Ba2SrZr3O9 in P-3m1 / MACE-MPA-0 (machine-learned potential) / unit cell volume (15 atoms) 228.1 Å³
NiAs-type chromium monoantimonide / SevenNet-l3i5 (machine-learned potential) / unit cell volume (4 atoms) 81.94 Å³
Ta3Sc2S6 in R32 / DFT-HSE06 / unit cell volume (hexagonal axes, 33 atoms) 570.5 Å³ / volume per atom 17.29 Å³
Ti2TaNbNi2Al10 in I4/mmm / HISS (remark: doubtful) / unit cell volume (32 atoms) 486.1 Å³
1T-platinum ditelluride / DFT-PBE / unit cell volume (3 atoms) 80.28 Å³
Fe3Sn in Pm-3m / DFT-r2SCAN / unit cell volume 55.96 Å³ / number of formula units Z 1
BaLaZr2N5 in P4/mmm / PET-MAD-S 1.6 (machine-learned potential) / unit cell volume (Z = 1) 146.0 Å³ / volume per atom 16.23 Å³
Sr2CaZr2O7 in I4mm / rigid-ion Morse (force field) / unit cell volume 357.2 Å³ / number of formula units Z 2
ZrWTc2 in Fm-3m / DFT-r2SCAN / unit cell volume (16 atoms) 258.4 Å³ / volume per atom 16.15 Å³
Hf2MnPt9 in P4/mmm / DFT-PBEsol / unit cell volume (12 atoms) 185.1 Å³
Cs4Sn2BrCl3I4 in C2/m / DFT (LDA) / unit cell volume 1108 Å³ / number of formula units Z 2
SrMg2Cd in Cmcm / DFT-r2SCAN / unit cell volume (Z = 4) 459.5 Å³
Li3Ni3OF7 in R3m / PBE+U / unit cell volume (hexagonal axes, 42 atoms) 454.4 Å³
gallium monotelluride in R-3m / HSE06+D3 / unit cell volume (hexagonal axes) 371.6 Å³ / number of formula units Z 6 / volume per atom 30.97 Å³
Mg3GePo4 in Pm-3m / DFT-r2SCAN / unit cell volume (Z = 1) 231.1 Å³
Zn2ZrTiO6 in R3 / DFT-HSE06 / unit cell volume (hexagonal axes) 327.2 Å³ / number of formula units Z 3
rhombohedral dibismuth triselenide in R-3m / GFN1-xTB (tight binding) / unit cell volume (hexagonal axes, 15 atoms) 385.4 Å³
HfAu2 in Immm / DFT-r2SCAN / unit cell volume 110.1 Å³ / number of atoms in the cell 6
Sc2V2GeSi in P4mm / PET-OMat-S (machine-learned potential) / unit cell volume 101.5 Å³ / number of atoms in the cell 6
TiS in P-6m2 / DFT-r2SCAN / unit cell volume (2 atoms) 29.66 Å³
Pt6Zn8Al in R-3 / DFT-r2SCAN / unit cell volume (hexagonal axes, 45 atoms) 721.0 Å³
NaVW2O8 in P2/c / r²SCAN+U / unit cell volume 281.8 Å³ / number of atoms in the cell 24 / volume per atom 11.74 Å³
Ti5AlSn3 in P63/mcm / DFT-r2SCAN / unit cell volume 326.9 Å³ / number of formula units Z 2 / volume per atom 18.16 Å³
Bi4Ti3O12 in Pc / DFT-r2SCAN / unit cell volume (Z = 2) 489.8 Å³